CdYbBaSbP [Cmc2_1, no. 36] by r2SCAN+rVV10 → mean atoms-in-molecules (AIM) charge on Ba 1.30 e, mean atoms-in-molecules (AIM) charge on Yb 1.39 e, mean atoms-in-molecules (AIM) charge on Cd 0.16 e, mean atoms-in-molecules (AIM) charge on Sb -1.27 e, mean atoms-in-molecules (AIM) charge on P -1.59 e
ordered Ta0.5Nb0.5Mo [P4/mmm, no. 123] by DFT-r2SCAN → magnitude of CQ(Nb) 4.52 MHz, max. NQR freq. (Nb) 0.753 MHz, electric field gradient (EFG) Vzz at molybdenum nuclei 1.42 ×10²¹ V/m², quadrupole asymmetry parameter for molybdenum 0.95, magnitude of CQ(Mo) 0.758 MHz, max. NQR freq. (Mo) 0.202 MHz
ordered Ta0.5Nb2.5Rh [P-4m2, no. 115] by DFT-r2SCAN (remark: metallic, and in good metals electrons carry most of the heat) → B/G 2.21, longitudinal sound velocity 5.80 km s⁻¹, S-wave velocity VS 3.08 km s⁻¹, Debye sound velocity vD 3.45 km s⁻¹, Debye temperature TD 399 K, minimum lattice thermal conductivity 1.0 W m-1 K-1
CaY2GaN [P4/mmm] by DFT-r2SCAN → reflectivity at 450 nm 46 %, reflectivity at 550 nm 47 %, reflectivity at 633 nm 43 %, reflectivity at 650 nm 42 %
NiCoNb4 [P4/mcc, no. 124] by DFT-r2SCAN → σ_abs/V for a small spherical nanoparticle in water at λ = 400–700 nm 11 μm²/μm³, σ_abs/V for a small spherical nanoparticle in water at λ = 700–1350 nm 3.3 μm²/μm³
amorphous 48.8Al2O3·37.4SiO2·13.8Ta2O5 by r2SCAN+rVV10 (remark: a learned potential made the glass; this method failed its lab check; its conductivities tend to be low) → Allen-Feldman thermal conductivity at room temperature 0.928 W m-1 K-1, thermal diffusivity at room temperature 0.421 mm²/s
Fe2BaSi2N [I4/mmm, no. 139] by DFT-PBEsol (remark: without LO-TO splitting) → highest Γ-point phonon frequency 889 cm^-1
tetragonal YOF [P4/nmm, no. 129], conduction electrons by HSE06 with spin–orbit coupling → S (600 K, doping 1e+18 cm⁻³) -568 uV/K, S (600 K, doping 1e+19 cm⁻³) -375 uV/K, S (600 K, doping 1e+20 cm⁻³) -219 uV/K, S (600 K, doping 1e+21 cm⁻³) -144 uV/K
Ga2Cu2Te3Se [C2, no. 5], conduction electrons by HSE06 with spin–orbit coupling → highest power factor normalised by the relaxation time at room temperature with a Seebeck coefficient of magnitude no less than 100 microvolts per K 3.8 ×10¹⁰ W/(m K² s), highest power factor normalised by the relaxation time at 600 K with a Seebeck coefficient of magnitude no less than 100 microvolts per K 18 ×10¹⁰ W/(m K² s), highest power factor normalised by the relaxation time at 900 K with a Seebeck coefficient of magnitude no less than 100 microvolts per K 44 ×10¹⁰ W/(m K² s)
MgHgZn2Te4 [Aem2] by DFT-r2SCAN → directionally averaged hole effective mass (harmonic mean) 0.261 m0, total energy with respect to the I-42m-ordered phase -3.159 meV/atom
ordered Sn0.25Ge0.75Te [Pm, no. 6], Cu at the Ge position (site 2 of 3), 1-in-12 replacement by DFT-r2SCAN (remark: doubtful: it includes the strain energy of another functional's geometry) → substitution energy 0.18 eV
TaFeLaCaO6 [Pc, no. 7], T = 600 K by r2SCAN+U → phonon thermal conductivity (κph) 1.8 W m-1 K-1, isotopically pure lattice thermal conductivity 1.8 W m-1 K-1, κL at 100 nm grain size 1.6 W m-1 K-1, phonon thermal diffusivity 0.59 mm²/s, constant-volume heat capacity 3.10 MJ/(m³ K), heat-capacity-weighted phonon–phonon linewidth in per cent of frequency 6.9
NbCoNiRh [Pmmm] by DFT-r2SCAN → enthalpy of formation -0.29 eV per atom
InIrO4(001) [P2_1/c, no. 14], 5.2 Å thick layer by CHGNet 0.3.0 (machine-learned potential) → surface energy 0.80 J/m2
MnRbF4 [P2_1/c, no. 14] by r2SCAN+U → max. phonon frequency 701 cm^-1, frequency of the highest longitudinal optical (LO) mode at the Γ point 695 cm^-1, average phonon frequency ⟨ω⟩ 248 cm^-1, Debye temp. (from avg. phonon frequency) 476 K, largest gap in the phonon spectrum 48 cm^-1, zero-point vibrational energy 46.2 meV/atom
SnBi3O7 [C222_1, no. 20] by DFT-r2SCAN → Bi 6s orbital occupancy per atom 1.7, occupied Bi 6s band centre relative to the VBM -8.58 eV, Bi 6p orbital occupancy per atom 1.3, occupied Bi 6p band centre relative to the VBM -4.17 eV, Sn 5s orbital occupancy per atom 0.6, occupied Sn 5s band centre relative to the VBM -6.77 eV
Ta4TiB6 [Cmmm, no. 65] by PBEsol+DMFT at 600 K with a fixed double counting, paramagnetic → band gap of the paramagnetic state from DMFT 0.0 eV, DMFT quasiparticle mass enhancement m*/mb 1.03, linear specific-heat coefficient γ (DMFT, per f.u.) 5.1 mJ/(mol K²), largest instantaneous local magnetic moment along one axis from DMFT 1.56 μ_B, largest long-lived local moment along one axis in paramagnetic DMFT 0.00 μ_B
BaInTaO5 [C2/c] by DFT-r2SCAN → energy above the hull (EAH) 96 meV/atom, cohesive energy of the solid 6.09 eV per atom, density 6.80 g cm⁻³, formation energy E_f calculated with spin–orbit coupling (SOC) -2.760 eV per atom
InTiHfC [P-3m1, no. 164] by DFT-r2SCAN → incompressibility 137 GPa
B1 MgO, ε_[111] = +1.5%, uniaxial by DFT-r2SCAN → calculated minimum direct band gap 5.569 eV; vs expt.: unstrained MgO (rock-salt, Fm-3m): band gap 8.0 eV (approximate value)
CoCa3O6 [C2, no. 5] by r2SCAN+U → volume magnetization μ0M 0.28 T
Cu2ZnGeTe4 [I-4], +0.5% biaxial strain in the (110) plane by DFT-HSE06 → volume per atom 27.7 A^3/atom
rhodonite (MnSiO3) [P-1], at 600 K by r2SCAN+U → phonon frequency at 50% of cumulative κ_lat (grain size 100 nm) 64 cm^-1, phonon frequency at 90% of cumulative κ_lat (grain size 100 nm) 508 cm^-1
Nb14Ba4O23 [Cmmm, no. 65] by DFT-r2SCAN → calculated band gap 0.00 eV
RbSmC2O6 [C2/c, no. 15] by DFT-r2SCAN → max. phonon frequency 1628 cm^-1, frequency of the highest longitudinal optical (LO) mode at the Γ point 1625 cm^-1, average phonon frequency ⟨ω⟩ 518 cm^-1, Debye temp. (from avg. phonon frequency) 993 K, largest gap in the phonon spectrum 307 cm^-1, zero-point vibrational energy 96.3 meV/atom
IrCoLaGe2 [I-4m2, no. 119] by SevenNet-0 (machine-learned potential) (remark: without LO-TO splitting) → highest Γ-point phonon frequency 220 cm^-1
Ba3Te4O11 [P-1, no. 2], conduction electrons by HSE06 with spin–orbit coupling → maximum power factor per unit relaxation time (PF/τ) at room temperature 5.2 ×10¹⁰ W/(m K² s), maximum power factor per unit relaxation time (PF/τ) at 600 K 5.1 ×10¹⁰ W/(m K² s), maximum power factor per unit relaxation time (PF/τ) at 900 K 4.8 ×10¹⁰ W/(m K² s)
Cr3NbP6O24 [R3, no. 146] by r2SCAN+U → total magnetic moment per atom 0.15 μB per atom
AuLi5Y4La2 [I4/mmm, no. 139] by DFT-r2SCAN → volume per atom 26.2 A^3/atom
GeTe [R-3m, no. 166] by r2SCAN+rVV10 → enthalpy of formation -0.07 eV per atom; vs expt.: GeTe (R3m): formation enthalpy -32.64 kJ/mol, or -0.16912 eV/atom (298 K)
Ag3Sb11 [Cm, no. 8] by TM → volume per atom 31.6 A^3/atom
CmFeC2 [Amm2] by DFT-r2SCAN → formation energy E_f calculated with spin–orbit coupling (SOC) -0.150 eV per atom, N(EF) including spin-orbit coupling 0.11 per eV per atom